Computed values

crystal & symmetry & case & theory & remark & result \\
\hline
Mg(0001) in contact with ζ-Fe2N-type Mo2C(110) & - & - & r2SCAN+rVV10 & - & work of separation 2.85 J/m²; work of adhesion (at most twice the metal's surface energy) 1.33 J/m²; contact angle 0 degrees; spacing 1.70 Å \\
K2Pu2HfSe6 (potassium plutonium hafnium selenide) & C2/m & - & r2SCAN+rVV10 shifted to the HSE06 gap & - & refractive index at 589 nm (perpendicular to the ab plane) 2.23; refractive index at 589 nm (at 32° from b) 2.68; refractive index at 589 nm (at 32° from a) 2.76 \\
MnFeCoSb (manganese iron cobalt antimonide) & F-43m & - & DFT-r2SCAN & - & states at Fermi level with spin-orbit coupling 0.47 per eV per atom \\
chalcopyrite MgSnAs2 & - & - & r2SCAN + SOC & The undoped crystal's own electrons and holes change the coefficient by 10 μV/K or more up to 10¹⁸ per cm³ at 900 K, and the second set's often at heavier doping and lower temperature too. Those values hang on the gap, and on giving electrons and holes the same relaxation time. r2SCAN usually makes a gap too narrow. HSE06 gives these bands a gap of 1.25 eV & undoped conductivity over relaxation time (a, 600 K) 0.00025 ×10¹⁸ per Ω m s; undoped conductivity over relaxation time (a, 900 K) 0.011 ×10¹⁸ per Ω m s; undoped conductivity over relaxation time (c, 600 K) 0.00026 ×10¹⁸ per Ω m s; undoped conductivity over relaxation time (c, 900 K) 0.012 ×10¹⁸ per Ω m s \\
Li-V-Pd compound LiVPd2 & P4/mmm & - & DFT-r2SCAN & - & density 8.209 g/cm³; mean distance to the nearest neighbour 2.652 Å; lattice constant a 2.763 Å; lattice constant c 7.171 Å; mean distance from the Li site to its 12 nearest neighbours 2.689 Å \\
La-Ni-Cu-Sn compound La2Ni3CuSn4 & P-4m2 & 119Sn Mössbauer spectroscopy & DFT-r2SCAN & - & mean isomer shift against CaSnO3 or SnO2 1.71 mm/s \\
C6H2PO2F5 & P2_1 & V_H center, Wyck. 2a, frac. coords. 0.47 0.0 0.89 & DFT-HSE06 & - & transition level above valence band (+1/0) 1.77 eV; transition level below conduction band (+1/0) 3.27 eV; transition level above valence band (0/-1) 2.70 eV; transition level below conduction band (0/-1) 2.34 eV \\
AgMgGaTe3 (silver magnesium gallium telluride) & Cm & n-type conduction & HSE06 + SOC & - & highest power factor over relaxation time (300 K) 7.1 ×10¹⁰ W/(m K² s); highest power factor over relaxation time (600 K) 23 ×10¹⁰ W/(m K² s); highest power factor over relaxation time (900 K) 38 ×10¹⁰ W/(m K² s) \\
BaLaRh4 & F-43m & - & DFT-r2SCAN & - & field gradient Vzz (Ba) 0.00 ×10²¹ V/m²; field gradient Vzz (La) 0.00 ×10²¹ V/m²; field gradient Vzz (Rh) -6.43 ×10²¹ V/m²; field gradient's asymmetry (Rh) 0.00 \\
La-Mg-In compound La4MgIn2 & R-3m & - & DFT-r2SCAN & - & formation energy -0.38 eV/atom \\
Ca-Ni-Ru-Sn compound Ca2NiRuSn4 & Amm2 & - & DFT-r2SCAN & - & quadrupole coupling size (Ru) 43.6 MHz; highest NQR line (Ru) 11.7 MHz \\
Ag(001) on Sc2Si2O7(110) (thortveitite structure) & - & - & r2SCAN+rVV10 & - & spacing 2.31 Å \\
Hg5Se2Te3(100) surface & I-4m2 & 4.5 Å thick film & PBEsol+D3(BJ) & - & surface electron affinity 3.71 eV \\
Pd-Pt-Ga compound Pd2Pt5Ga & Pbam & - & DFT-r2SCAN & - & electrons per atom (filled shells, Pd 4d) 9.2; band centre from the Fermi level (filled shells, Pd 4d) -2.96 eV; electrons per atom (filled shells, Pt 5d) 9.0; band centre from the Fermi level (filled shells, Pt 5d) -3.20 eV; electrons per atom (filled shells, Ga 4s) 1.2; band centre from the Fermi level (filled shells, Ga 4s) -7.42 eV \\
K3La2BiS6 (potassium lanthanum bismuth sulfide) & C2/m & - & r2SCAN+rVV10 & - & bulk modulus 43 GPa \\
orthorhombic ZrGe2(010)/cubic GaN(110) stack & - & - & r2SCAN+rVV10 & this method failed a lab check: work of separation & work of separation 2.21 J/m² \\
ZnSiP0.5As1.5 & I-42d & randomly mixed alloy & DFT-HSE06 & - & computed band gap with spin-orbit coupling 1.71 eV; computed gap bowing 0.34 eV \\
ScZrS3 (scandium zirconium sulfide) & P-6c2 & - & DFT-HSE06 & - & computed band gap 0.00 eV \\
Sc-Ni-Pd-Ag compound Sc4Ni2PdAg & R-3m & - & DFT-r2SCAN & - & formation energy -0.49 eV/atom \\
barium fluorotitanate & R-3m & n-type conduction & r2SCAN + SOC & The electrons are so heavy that they may hop rather than move in bands, which the calculation assumes & Seebeck coefficient at 600 K (doping 1e+18 per cm³) -852 μV/K; Seebeck coefficient at 600 K (doping 1e+19 per cm³) -653 μV/K; Seebeck coefficient at 600 K (doping 1e+20 per cm³) -455 μV/K; Seebeck coefficient at 600 K (doping 1e+21 per cm³) -256 μV/K \\
Pt2Ge (platinum germanide) & P31m & - & DFT (LDA) & - & density of states within about 0.4 eV of the Fermi level 0.255 states/eV per atom \\
AuOF & R-3 & evaluated at temperature T = 600 K & DFT-r2SCAN & - & lattice thermal conductivity 1.3 W/(m K); isotopically pure lattice thermal conductivity 1.3 W/(m K); lattice thermal conductivity in 100 nm grains 0.98 W/(m K); lattice thermal diffusivity 0.58 mm²/s; isochoric heat capacity 2.16 MJ/(m³ K); heat capacity weighted anharmonic linewidth percent of frequency 5.0 \\
domeykite (copper(I) arsenide) & - & - & DFT-r2SCAN & metallic, and in good metals electrons carry most of the heat & bulk over shear modulus 2.69; longitudinal sound speed 4.58 km/s; transverse sound speed 2.28 km/s; mean sound speed 2.56 km/s; Debye temperature 319 K; minimum lattice thermal conductivity 0.89 W/(m K) \\
Zr2CuSi2PSe & P4/nmm & - & r2SCAN+rVV10 & - & density 5.90 g/cm³; energy above competing phases 6 meV/atom; cohesive energy 5.56 eV/atom; states at Fermi level 0.12 per eV per atom \\